First-principles data

1. barium tin sulfide (Ba₃SnS) (space group Pnma, #62), temperature: 300: derived from AMSET without the carriers' screening of phonons (r²SCAN's bands fitted to HSE06's, with spin-orbit coupling), and from the phonons' Boltzmann equation (r²SCAN+rVV10) dimensionless figure of merit at 600 K, optimized over hole concentration, with the phonon thermal conductivity scaled from 300 K 0.29